[r2SCAN+rVV10] BeCHF2 (P-3m1): volume of the unit cell (40 atoms) = 405.2 Å³, volume per atom = 10.13 Å³
[MACE-MPA-0 (machine-learned potential)] Zn4TeSSe2 (Pm): unit cell volume = 193.6 Å³, number of formula units Z = 1
[DFT (PBEsol)] CoMnHf (Imma) (remark: not the ground state): unit cell volume (12 atoms) = 159.7 Å³
[r2SCAN+rVV10] ordered Zn2Al0.5Ga1.5O5 (Fmm2): conventional cell volume = 749.2 Å³, number of atoms in the cell = 72
[r2SCAN+rVV10] Bi3SbSe6 (R-3m): unit cell volume (hexagonal axes) = 1717 Å³, number of atoms in the cell = 60, volume per atom = 28.61 Å³
[r2SCAN meta-GGA] PbGe12Si3 (P3m1): conventional cell volume = 371.5 Å³, number of atoms in the cell = 16, volume per atom = 23.22 Å³
[r2SCAN+D4] D019 Mg0.75Cd0.25: unit cell volume (8 atoms) = 169.4 Å³
[DFT (PBE)] MnV4GeSi2 (I4/mcm): unit cell volume = 418.9 Å³, number of atoms in the cell = 32, volume per atom = 13.09 Å³
[DFT (PBE)] MoSn3S8 (R-3m): unit cell volume (hexagonal axes) = 862.5 Å³, number of atoms in the cell = 36
[r2SCANh] Ge2WO6 (Cc): cell volume V (36 atoms) = 439.2 Å³
[MACE-MPA-0 (machine-learned potential)] V2TiBaO8 (C2/m): unit cell volume (Z = 2) = 390.4 Å³
[r2SCAN meta-GGA] Ga12CuY4 (Im-3m): unit cell volume = 630.4 Å³, number of formula units Z = 2, volume per atom = 18.54 Å³
[N12] ordered In0.5Sc0.5N (P-6m2): unit-cell volume (4 atoms) = 55.04 Å³
[r2SCAN meta-GGA] Ra3N6C2 (C2/m): volume of the conventional unit cell (22 atoms) = 459.8 Å³
[DFT (PBEsol)] CaLuGaSi (Amm2): volume of the conventional unit cell = 176.4 Å³, number of atoms in the cell = 8
[WC] cubic perovskite PbBaO3: cell volume = 77.98 Å³, number of atoms in the cell = 5
[r2SCAN meta-GGA] Bi2Pd9SrP3 (P63/mmc): cell volume V = 578.7 Å³, number of atoms in the cell = 30, volume per atom = 19.29 Å³
[r2SCAN meta-GGA] Ni3Pt2Co2 (Cmmm): unit cell volume (Z = 2) = 172.9 Å³
[r2SCAN meta-GGA] ScPt3Ga3 (R-3): volume of the unit cell (hexagonal axes) = 695.1 Å³, number of formula units Z = 6
[r2SCAN meta-GGA] SrBaRbO6I (R3): unit-cell volume (hexagonal axes) = 551.3 Å³, number of atoms in the cell = 30
[rev-vdW-DF2] matlockite-type SrFBr (P4/nmm): unit cell volume (Z = 2) = 131.7 Å³
[DFT (PBEsol)] ZnCdMg2S3O (Pm): volume of the unit cell (Z = 1) = 156.3 Å³
[r2SCAN meta-GGA] tetragonal MgH2: conventional cell volume = 59.77 Å³, number of atoms in the cell = 6
[r2SCAN+rVV10] KBaBiB2O6 (R-3m): cell volume (hexagonal axes) = 945.8 Å³, number of formula units Z = 6
[r2SCAN+rVV10] Be4CuN3 (R-3m): unit cell volume (hexagonal axes) = 183.6 Å³, number of formula units Z = 3, volume per atom = 7.650 Å³
[r2SCAN meta-GGA] YbBrF (P4/nmm): unit-cell volume (Z = 2) = 122.9 Å³
[PET-OMAD-S (machine-learned potential)] ordered Hf1.5Zr1.5N2 (C2/m): volume of the conventional unit cell (20 atoms) = 277.6 Å³
[r2SCAN meta-GGA] Ni2Y2CaSi4 (I41/amd): cell volume V = 668.2 Å³, number of formula units Z = 4
[DFT-LDA] CdSn3O4 (Pmm2): volume of the unit cell = 130.7 Å³, number of formula units Z = 1, volume per atom = 16.33 Å³
[DFT (PBEsol)] BiSrPbSbO6 (F-43m): volume of the conventional unit cell = 607.6 Å³, number of formula units Z = 4, volume per atom = 15.19 Å³
[r2SCAN meta-GGA] fluorite-type CoSi2 (Fm-3m): unit cell volume = 150.2 Å³, number of formula units Z = 4
[PET-MAD-S 1.6 (machine-learned potential)] CdCu2GeS4 (P1): cell volume (16 atoms) = 316.9 Å³